{"formula": "Ba3Pt2Zn4", "sg": "C2/m, No. 12", "xc": "r²SCAN", "DOS at EF with SOC [per eV per atom]": 0.63}
{"formula": "TlReCl6", "sg": "R-3, No. 148", "xc": "r2SCAN+rVV10", "DOS at EF with SOC [per eV per atom]": 0.45}
{"formula": "Nb4AuAl", "sg": "Cmmm, No. 65", "xc": "r²SCAN", "DOS at EF with SOC [per eV per atom]": 0.74}
{"formula": "Sc6Au5In", "sg": "Immm", "xc": "r²SCAN", "DOS at EF with SOC [per eV per atom]": 0.58}